We ran r2SCAN+rVV10 on monoclinic C$_{9}$H$_{4}$ClNO$_{4}$ (space group P2$_{1}$/c) and found that its field gradient Vzz (N) is -1.69 ×10²¹ V/m², its field gradient's asymmetry (N) is 0.42, its quadrupole coupling size (N) is 0.834 MHz, its highest NQR line (N) is 0.714 MHz, its field gradient Vzz (Cl) is 36.7 ×10²¹ V/m² and its field gradient's asymmetry (Cl) is 0.23.

We ran r2SCAN+rVV10 on monoclinic CsLiBeCl$_{4}$ (space group P2$_{1}$/m) and found that its field gradient Vzz (Cs) is 1.88 ×10²¹ V/m², its field gradient's asymmetry (Cs) is 0.70, its quadrupole coupling size (Cs) is 0.156 MHz, its highest NQR line (Cs) is 0.032 MHz, its field gradient Vzz (Li) is -0.017 ×10²¹ V/m² and its field gradient's asymmetry (Li) is 0.98.

When β-AuSe (space group C2/m) is calculated with r2SCAN+rVV10, the field gradient Vzz (Se) is -13.6 ×10²¹ V/m² and the field gradient's asymmetry (Se) is 0.07.

When monoclinic Sr$_{3}$Ce$_{2}$ZrAs$_{6}$ (space group C2/m) is calculated with r2SCAN+rVV10, the field gradient Vzz (Zr) is 0.30 ×10²¹ V/m², the field gradient's asymmetry (Zr) is 0.14, the quadrupole coupling size (Zr) is 1.27 MHz and the highest NQR line (Zr) is 0.380 MHz.

We ran r²SCAN on monoclinic Ce$_{2}$NbReN$_{6}$ (space group P2$_{1}$/c) and found that its field gradient Vzz (Nb) is -2.91 ×10²¹ V/m², its field gradient's asymmetry (Nb) is 0.30, its quadrupole coupling size (Nb) is 22.5 MHz, its highest NQR line (Nb) is 3.72 MHz, its field gradient Vzz (Re) is -7.96 ×10²¹ V/m² and its field gradient's asymmetry (Re) is 0.15.

We ran r2SCAN+rVV10 on cubic Cs$_{2}$TlIrCl$_{6}$ (space group Fm$\bar{3}$m) and found that its field gradient Vzz (Cs) is 0.00 ×10²¹ V/m², its field gradient Vzz (Tl) is 0.00 ×10²¹ V/m², its field gradient Vzz (Ir) is 0.00 ×10²¹ V/m², its field gradient Vzz (Cl) is 19.7 ×10²¹ V/m², its field gradient's asymmetry (Cl) is 0.00 and its quadrupole coupling size (Cl) is 38.9 MHz.

When monoclinic Sn$_{6}$SbAs$_{2}$Te$_{3}$ (space group C2/m) is calculated with r2SCAN+rVV10, the field gradient Vzz (As) is 0.44 ×10²¹ V/m², the field gradient's asymmetry (As) is 0.34, the quadrupole coupling size (As) is 3.33 MHz and the highest NQR line (As) is 1.70 MHz.

We ran r²SCAN on HfIrZn (space group Cmcm) and found that its field gradient Vzz (Hf) is 14.0 ×10²¹ V/m², its quadrupole coupling size (Hf) is 1137 MHz, its field gradient Vzz (Zn) is 10.4 ×10²¹ V/m² and its field gradient's asymmetry (Zn) is 0.28.